HSE06 + spin-orbit coupling predicts that negative charge carriers (e⁻) in SnNbF₇ (No. 11) (remark: The electrons are so heavy that they may hop rather than move in bands, which the calculation assumes) has a maximum PF/τ at 300 K of 9.4 ×10¹⁰ W/(m K² s), a maximum PF/τ at 600 K of 11 ×10¹⁰ W/(m K² s) and a maximum PF/τ at 900 K of 8.7 ×10¹⁰ W/(m K² s).

r²SCAN + spin-orbit coupling predicts that negative charge carriers (e⁻) in Sr₂InAlS₅ (No. 36) has a highest power factor normalised by the relaxation time at 300 K with a Seebeck coefficient of magnitude no less than 100 microvolts per K of 7.2 ×10¹⁰ W/(m K² s).

HSE06 + spin-orbit coupling gives negative charge carriers (e⁻) in CaZn(SO₄)₂ (No. 12) a maximum PF/τ at 300 K of 3.0 ×10¹⁰ W/(m K² s), a maximum PF/τ at 600 K of 8.3 ×10¹⁰ W/(m K² s) and a maximum PF/τ at 900 K of 15 ×10¹⁰ W/(m K² s).

HSE06 + spin-orbit coupling gives negative charge carriers (e⁻) in OsSbTe (No. 14) a highest power factor normalised by the relaxation time at 300 K with a Seebeck coefficient of magnitude no less than 100 microvolts per K of 5.4 ×10¹⁰ W/(m K² s).

HSE06 + spin-orbit coupling gives hole transport in MgZnTe₂ (No. 122) a maximum PF/τ at 300 K of 6.7 ×10¹⁰ W/(m K² s), a maximum PF/τ at 600 K of 19 ×10¹⁰ W/(m K² s) and a maximum PF/τ at 900 K of 36 ×10¹⁰ W/(m K² s).

HSE06 + spin-orbit coupling predicts that hole transport in HgGeS (No. 156) has a maximum PF/τ at 300 K of 45 ×10¹⁰ W/(m K² s), a maximum PF/τ at 600 K of 100 ×10¹⁰ W/(m K² s) and a maximum PF/τ at 900 K of 160 ×10¹⁰ W/(m K² s).

r²SCAN + spin-orbit coupling predicts that hole transport in Ba₅SrO₆ (No. 12) has a maximum PF/τ at 300 K of 30 ×10¹⁰ W/(m K² s), a maximum PF/τ at 600 K of 53 ×10¹⁰ W/(m K² s) and a maximum PF/τ at 900 K of 63 ×10¹⁰ W/(m K² s).

HSE06 + spin-orbit coupling gives hole transport in scheelite-type YTaO₄ a maximum PF/τ at 300 K of 23 ×10¹⁰ W/(m K² s), a maximum PF/τ at 600 K of 37 ×10¹⁰ W/(m K² s) and a maximum PF/τ at 900 K of 39 ×10¹⁰ W/(m K² s).